Simulation summary

1. orthorhombic O7STe2 in No. 31: r²SCAN and r²SCAN+rVV10 (remark: signs depend on the cell's orientation) linear EO (Pockels) coefficient r33 -11.4 pm/V, linear EO (Pockels) coefficient r23 -6.80 pm/V, linear EO (Pockels) coefficient r13 -4.45 pm/V, linear EO (Pockels) coefficient r42 -3.35 pm/V, linear EO (Pockels) coefficient r51 1.15 pm/V
2. tetragonal Cu2La2O2SeTe in No. 99: DFT-r2SCAN (remark: signs depend on the cell's orientation) linear EO (Pockels) coefficient r51 0.96 pm/V, linear EO (Pockels) coefficient r33 0.94 pm/V, linear EO (Pockels) coefficient r13 -0.64 pm/V
3. trigonal LaO6SbTi in No. 149: DFT-r2SCAN (remark: signs depend on the cell's orientation) linear EO (Pockels) coefficient r22 -2.89 pm/V, linear EO (Pockels) coefficient r41 -1.88 pm/V
4. triclinic Ag2BaSSe3Sn in No. 1: r²SCAN and r²SCAN+rVV10 (remark: signs depend on the cell's orientation) linear EO (Pockels) coefficient r31 2.08 pm/V, linear EO (Pockels) coefficient r21 2.04 pm/V, linear EO (Pockels) coefficient r62 1.63 pm/V, linear EO (Pockels) coefficient r33 1.63 pm/V, linear EO (Pockels) coefficient r13 1.58 pm/V, linear EO (Pockels) coefficient r12 0.87 pm/V
5. orthorhombic tin(II) oxide (SnO) in No. 31: r²SCAN and r²SCAN+rVV10 (remark: signs depend on the cell's orientation) linear EO (Pockels) coefficient r23 2.48 pm/V, linear EO (Pockels) coefficient r42 1.66 pm/V, linear EO (Pockels) coefficient r33 0.83 pm/V, linear EO (Pockels) coefficient r51 0.82 pm/V, linear EO (Pockels) coefficient r13 -0.48 pm/V
6. TiP2Se6 in R3: r²SCAN and r²SCAN+rVV10 (remark: signs depend on the cell's orientation) linear EO (Pockels) coefficient r22 -2.68 pm/V, linear EO (Pockels) coefficient r33 -1.51 pm/V, linear EO (Pockels) coefficient r41 0.46 pm/V, linear EO (Pockels) coefficient r13 0.13 pm/V, linear EO (Pockels) coefficient r11 -0.09 pm/V, linear EO (Pockels) coefficient r51 0.08 pm/V
7. tetragonal Ba2S3 in No. 109: r²SCAN and r²SCAN+rVV10 (remark: signs depend on the cell's orientation) linear EO (Pockels) coefficient r33 -4.88 pm/V, linear EO (Pockels) coefficient r51 1.24 pm/V, linear EO (Pockels) coefficient r13 0.26 pm/V
8. santite (KB5O6(OH)4·2H2O): r²SCAN and r²SCAN+rVV10 (remark: signs depend on the cell's orientation) linear EO (Pockels) coefficient r42 -1.10 pm/V, linear EO (Pockels) coefficient r23 -0.82 pm/V, linear EO (Pockels) coefficient r33 0.66 pm/V, linear EO (Pockels) coefficient r51 0.09 pm/V, linear EO (Pockels) coefficient r13 0.06 pm/V